Simulation summary

intermetallic HoNi4Al (Cmmm, orthorhombic) was studied in r2SCAN meta-GGA, where its energy given off on taking up solid Mg equals 0.15 eV per Mg atom and its mass that the first step takes up as Mg equals 3.6 %.